Computed values

CsTlRhF$_{6}$ (P312) by r2SCAN → number of 5p electrons per cesium atom in filled states 6.0, occupied Cs 5p band center relative to the valence band maximum -6.52 eV, number of 6s electrons per thallium atom in filled states 1.8, occupied Tl 6s band center relative to the valence band maximum -2.76 eV, number of 6p electrons per thallium atom in filled states 0.4, occupied Tl 6p band center relative to the valence band maximum -4.16 eV
KBS$_{2}$O$_{8}$ (P4/ncc) by r2SCAN → number of 3p electrons per potassium atom in filled states 6.0, occupied K 3p band center relative to the valence band maximum -10.21 eV, number of 2p electrons per boron atom in filled states 1.1, occupied B 2p band center relative to the valence band maximum -7.54 eV, number of 3p electrons per sulfur atom in filled states 1.3, occupied S 3p band center relative to the valence band maximum -6.35 eV
Sc$_{6}$CuP$_{2}$ (P$\bar{6}$2m) by r2SCAN → number of 3d electrons per scandium atom in filled states 1.9, occupied Sc 3d band center relative to the Fermi level -1.74 eV, number of 3d electrons per copper atom in filled states 9.6, occupied Cu 3d band center relative to the Fermi level -3.62 eV, number of 3p electrons per phosphorus atom in filled states 4.1, occupied P 3p band center relative to the Fermi level -3.76 eV
Y$_{4}$Pt$_{2}$Zn$_{5}$ (P2/m) by r2SCAN → number of 4d electrons per yttrium atom in filled states 2.4, occupied Y 4d band center relative to the Fermi level -2.27 eV, number of 5d electrons per platinum atom in filled states 9.0, occupied Pt 5d band center relative to the Fermi level -3.71 eV, number of 3d electrons per zinc atom in filled states 10, occupied Zn 3d band center relative to the Fermi level -7.29 eV
Zr$_{3}$GeO$_{8}$ (I$\bar{4}$2m) by r2SCAN → number of 2p electrons per oxygen atom in filled states 4.9, occupied O 2p band center relative to the valence band maximum -2.37 eV
Cs2NpBr4F2 (C2/m) by r²SCAN+U → number of 4p electrons per bromine atom in filled states 5.5, occupied Br 4p band center relative to the valence band maximum -1.34 eV, number of 2p electrons per fluorine atom in filled states 5.4, occupied F 2p band center relative to the valence band maximum -3.96 eV
Ba2Ag7Ga2 (C2/m) by r2SCAN → number of 5p electrons per barium atom in filled states 6.0, occupied Ba 5p band center relative to the Fermi level -14.12 eV, number of 4d electrons per silver atom in filled states 9.8, occupied Ag 4d band center relative to the Fermi level -4.92 eV, number of 4s electrons per gallium atom in filled states 1.6, occupied Ga 4s band center relative to the Fermi level -6.24 eV
ZrMn$_{5}$P$_{3}$ (P2$_{1}$/m) by r2SCAN → number of 4d electrons per zirconium atom in filled states 3.2, occupied Zr 4d band center relative to the Fermi level -3.07 eV, number of 3d electrons per manganese atom in filled states 5.8, occupied Mn 3d band center relative to the Fermi level -2.61 eV, number of 3p electrons per phosphorus atom in filled states 3.9, occupied P 3p band center relative to the Fermi level -5.16 eV
RbZn$_{4}$(BO$_{3}$)$_{3}$ (P2/c) by r2SCAN → number of 4p electrons per rubidium atom in filled states 6.0, occupied Rb 4p band center relative to the valence band maximum -9.09 eV, number of 3d electrons per zinc atom in filled states 9.9, occupied Zn 3d band center relative to the valence band maximum -4.40 eV, number of 2p electrons per boron atom in filled states 1.0, occupied B 2p band center relative to the valence band maximum -4.76 eV
Ho$_{2}$Pt$_{9}$Ge$_{3}$ (C2/c) by r2SCAN → number of 4p electrons per germanium atom in filled states 2.8, occupied Ge 4p band center relative to the Fermi level -5.04 eV
C$_{12}$H$_{2}$F$_{8}$N$_{2}$ (P2$_{1}$/c) by r²SCAN+rVV10 → number of 2p electrons per fluorine atom in filled states 5.2, occupied F 2p band center relative to the valence band maximum -6.28 eV
Mg2Zn5Ga3 (Ibam) by r2SCAN → number of 3d electrons per zinc atom in filled states 10, occupied Zn 3d band center relative to the Fermi level -7.71 eV, number of 4s electrons per gallium atom in filled states 1.5, occupied Ga 4s band center relative to the Fermi level -6.70 eV, number of 4p electrons per gallium atom in filled states 3.4, occupied Ga 4p band center relative to the Fermi level -3.15 eV
SrCaAg$_{2}$Bi$_{2}$ (P3m1) by r²SCAN+rVV10 → number of 4d electrons per silver atom in filled states 9.9, occupied Ag 4d band center relative to the valence band maximum -5.44 eV, number of 6s electrons per bismuth atom in filled states 1.8, occupied Bi 6s band center relative to the valence band maximum -11.49 eV, number of 6p electrons per bismuth atom in filled states 4.6, occupied Bi 6p band center relative to the valence band maximum -2.75 eV
Sr4ZnSn8 (Pmm2) by r2SCAN → number of 3d electrons per zinc atom in filled states 10, occupied Zn 3d band center relative to the Fermi level -7.73 eV, number of 5s electrons per tin atom in filled states 1.6, occupied Sn 5s band center relative to the Fermi level -6.98 eV, number of 5p electrons per tin atom in filled states 3.1, occupied Sn 5p band center relative to the Fermi level -2.05 eV
Sr$_{3}$LaMn$_{4}$O$_{12}$ (Im$\bar{3}$m) by r²SCAN+U → number of 5d electrons per lanthanum atom in filled states 1.1, occupied La 5d band center relative to the Fermi level -3.43 eV, number of 4f electrons per lanthanum atom in filled states 0.2, occupied La 4f band center relative to the Fermi level -2.40 eV, number of 3d electrons per manganese atom in filled states 4.8, occupied Mn 3d band center relative to the Fermi level -4.57 eV
LaIn3 (P63/mmc) by r2SCAN → number of 5d electrons per lanthanum atom in filled states 2.4, occupied La 5d band center relative to the Fermi level -2.10 eV, number of 4f electrons per lanthanum atom in filled states 0.1, occupied La 4f band center relative to the Fermi level -1.19 eV, number of 5s electrons per indium atom in filled states 1.1, occupied In 5s band center relative to the Fermi level -5.19 eV
Ruddlesden–Popper K$_{2}$SrTa$_{2}$O$_{7}$ by r2SCAN → number of 3p electrons per potassium atom in filled states 6.0, occupied K 3p band center relative to the valence band maximum -11.86 eV, number of 5d electrons per tantalum atom in filled states 2.4, occupied Ta 5d band center relative to the valence band maximum -3.64 eV, number of 2p electrons per oxygen atom in filled states 5.0, occupied O 2p band center relative to the valence band maximum -2.18 eV
C$_{14}$H$_{13}$AuCl$_{2}$N$_{4}$O$_{2}$ (P$\bar{1}$) by r²SCAN+rVV10 → number of 2p electrons per nitrogen atom in filled states 3.6, occupied N 2p band center relative to the valence band maximum -4.63 eV, number of 1s electrons per hydrogen atom in filled states 0.7, occupied H 1s band center relative to the valence band maximum -5.69 eV, number of 3p electrons per chlorine atom in filled states 5.5, occupied Cl 3p band center relative to the valence band maximum -2.19 eV
Y$_{3}$GaSi (Cmmm) by r2SCAN → number of 4d electrons per yttrium atom in filled states 2.0, occupied Y 4d band center relative to the Fermi level -1.65 eV, number of 4s electrons per gallium atom in filled states 1.1, occupied Ga 4s band center relative to the Fermi level -6.32 eV, number of 4p electrons per gallium atom in filled states 2.5, occupied Ga 4p band center relative to the Fermi level -1.71 eV
UNi$_{4}$Al (F$\bar{4}$3m) by r2SCAN → number of 3p electrons per aluminum atom in filled states 2.1, occupied Al 3p band center relative to the Fermi level -3.47 eV
Ba2LuTaO6 (Fm-3m) by r2SCAN → number of 5p electrons per barium atom in filled states 5.9, occupied Ba 5p band center relative to the valence band maximum -10.73 eV, number of 5d electrons per lutetium atom in filled states 1.3, occupied Lu 5d band center relative to the valence band maximum -2.55 eV, number of 4f electrons per lutetium atom in filled states 14, occupied Lu 4f band center relative to the valence band maximum -1.35 eV
La$_{3}$Rh$_{2}$In$_{4}$ (P$\bar{6}$) by r2SCAN → number of 5s electrons per indium atom in filled states 1.1, occupied In 5s band center relative to the Fermi level -5.56 eV, number of 5p electrons per indium atom in filled states 2.0, occupied In 5p band center relative to the Fermi level -2.14 eV
Rb$_{3}$ScPa$_{2}$Te$_{6}$ (C2/m) by r²SCAN+rVV10 → number of 4p electrons per rubidium atom in filled states 6.0, occupied Rb 4p band center relative to the Fermi level -12.74 eV, number of 3d electrons per scandium atom in filled states 1.7, occupied Sc 3d band center relative to the Fermi level -2.72 eV, number of 6d electrons per protactinium atom in filled states 2.6, number of 5f electrons per protactinium atom in filled states 1.9
ScAg2Sn (Pmmn) by r2SCAN → number of 5p electrons per tin atom in filled states 3.4, occupied Sn 5p band center relative to the Fermi level -2.93 eV